Simulation summary

| Formula | Space group | Method | Calculated band gap of the insulating spin channel [eV] |
|---|---|---|---|
| Cu₂AsO₄ | I4₁/amd, #141 | r²SCAN+U | 1.46 |
| ReMnPb₂O₆ | C2/m, #12 | r²SCAN+U | 1.36 |
| CdLi₆F₁₂ | R-3, #148 | r²SCAN | 7.12 |